* LiSrAlF6 (P-31c): revPBE conventional cell volume 248.9 Å³, number of atoms in the cell 18
* TiV4Mo (Cmmm): DFT-HSE06 conventional cell volume 168.2 Å³, number of atoms in the cell 12
* MgSb<sub>2</sub>Sn (I-42d): r2SCAN+rVV10 conventional cell volume (16 atoms) 549.0 Å³
* CuIn<sub>3</sub>Ti<sub>12</sub> (P4/mmm): DFT-r2SCAN conventional cell volume (16 atoms) 284.5 Å³